Simulation summary

P_Si substitutional impurity at the NiSi2(001)∥Si(001) interface, 0.84×10¹⁴ per cm² | r2SCAN (remark: the Fermi level reaches a band edge; an idealized interface; this method failed its lab check) | change in n-type Schottky barrier height (doped − undoped): -0.22 eV
powellite (calcium molybdate) | G0W0+BSE | lowest direct exciton binding energy: 1.371 eV | lowest bright exciton energy: 4.436 eV | n at 589 nm including e–h interaction: 2.048; vs experimental value: refractive index 1.97 (powellite, at 589 nm, single listed index)
LiCmCu2P2 (P-3m1) | r2SCAN | ΔHf: -0.86 eV per atom
cubic selenium (Se) (Pm-3m), point defect P_Se, 1 in 32 | PET-MAD-S 1.6 (machine-learned potential) | substitution energy: 0.28 eV
zinc-blende gallium arsenide (F-43m), Zn_Ga–Li_i center | HSE06 | net spin magnetic moment ms at defect charge 0: 0 μ_B
tetragonal Y2Ni3AuGe4 (P-4m2) | r2SCAN | bulk modulus B: 129 GPa
monoclinic ordered Sn0.5Si0.5O2 (P2/c) | HSE06 | theoretical minimum vertical band gap: 4.618 eV
CdAl4Sb4S (R3m), Si on Al's site, site 3a at 0 0 0.6, in the growth that favours it most | r2SCAN+rVV10 with HSE06 band edges | formation energy at the VBM for charge state +1: 0.07 eV | formation energy at the VBM for charge state 0: 1.39 eV | formation energy at the VBM for charge state -1: 3.22 eV
orthorhombic K2NaAlP2 (Ibam) | r2SCAN+rVV10 | bulk modulus B: 30 GPa
66ZnO–17HfO2–17SnO2 glass (mol%) | r2SCAN+rVV10 (remark: a learned potential made the glass) | Cahill-Watson-Pohl minimum thermal conductivity at T = 300 K: 0.98 W m⁻¹ K⁻¹ | glass-limit thermal conductivity from Cahill's formula for T ≫ ΘD: 1.1 W m⁻¹ K⁻¹ | compressional wave velocity: 5.25 km/s | shear wave velocity: 2.61 km/s
monoclinic tetracyanoethylene (C6N4) (P21/c), at 2 GPa | HSE06+D3(BJ) | lowest zone-center optical phonon frequency (negative if imaginary): 50.03 1/cm
film of ZrIr3 on AlN(0001) | r2SCAN | interfacial energy γ: 2.14 J/m²
CsCuCl3 (C2/m) | r2SCAN+rVV10 | ΔHf: -1.47 eV per atom
rhombohedral PtRhTe3 (R-3m) | r2SCAN+rVV10 | minimum Pt–Te interatomic distance: 2.60 Å | minimum Rh–Te interatomic distance: 2.64 Å
monoclinic YbCoB5O10 (P21/c) | r2SCAN+U | net magnetization: 0.00 μB/atom
rhombohedral CaMg2Au4Al (R-3m) | r2SCAN | bulk modulus B: 68 GPa